- AgCu2PSe4 [I-42m]: r2SCAN+rVV10 unit cell volume 342.7 Å³, number of atoms in the cell 16
- HgCdSSe [P3m1]: Stillinger-Weber (force field) unit cell volume 105.7 Å³, number of atoms in the cell 4
- VLaI5O16 [P21/c]: r2SCAN+D4 unit cell volume (92 atoms) 1399 Å³
- Mo4V3 [R-3]: PET-OMAD-S (machine-learned potential) unit cell volume (hexagonal axes) 596.9 Å³, number of formula units Z 6
- Ti3Ru3Rh2Ge2 [P4/nmm]: r2SCAN unit cell volume (Z = 2) 281.8 Å³, volume per atom 14.09 Å³
- ReB2 [R-3m]: optB86b-vdW unit cell volume (hexagonal axes) 82.71 Å³, number of formula units Z 3
- PtRuTiMg [F-43m]: r2SCAN unit cell volume (16 atoms) 236.2 Å³
- TlIF6 [R-3m]: r2SCAN unit cell volume (hexagonal axes) 424.6 Å³, number of atoms in the cell 24
- CoHfSi2 [Pmmm]: PBE unit cell volume (Z = 1) 56.44 Å³
- Sm3Sb5O12 [I-43m]: r2SCAN unit cell volume (80 atoms) 1310 Å³, volume per atom 16.37 Å³
- ordered Cd0.5Zn0.5S [P3m1]: LDA unit cell volume 86.19 Å³, number of atoms in the cell 4
- Cr2Al4Mn3O12 [I41/amd]: r2SCAN+U unit cell volume (84 atoms) 852.6 Å³
- ZrMgCl6 [P-31m]: PBE unit cell volume 445.9 Å³, number of atoms in the cell 16
- Mo3TaS8 [Imm2]: r2SCAN+D3(BJ) unit cell volume (Z = 2) 436.6 Å³
- AgKBr2 [Cmcm]: HSEsol unit cell volume (16 atoms) 500.6 Å³, volume per atom 31.29 Å³
- AlB3N4 [Imm2]: LDA unit cell volume (16 atoms) 160.4 Å³
- Cu4HfSe4 [R3m]: r2SCANh unit cell volume (hexagonal axes) 567.5 Å³, number of formula units Z 3
- CuBi2GeO6 [C2/c]: r2SCAN unit cell volume 614.0 Å³, number of atoms in the cell 40
- Cu2HgTiTe4 [P-42m]: r2SCAN unit cell volume 233.7 Å³, number of formula units Z 1
- Sn3Nb4Zr4Ge [Amm2]: PET-OMat-S (machine-learned potential) unit cell volume 499.7 Å³, number of formula units Z 2
- TaNaH6 [P4/nbm]: PBE unit cell volume (16 atoms) 128.8 Å³
- Cs3Pb2I3Cl4 [I4/mmm]: r2SCAN+rVV10 unit cell volume 992.4 Å³, number of atoms in the cell 24
- SnSiO4 [Cmmm]: rigid-ion Morse (force field) unit cell volume 121.0 Å³, number of formula units Z 2, volume per atom 10.08 Å³
- Ga3Ni4La2 [Cmce]: r2SCAN unit cell volume 601.9 Å³, number of formula units Z 4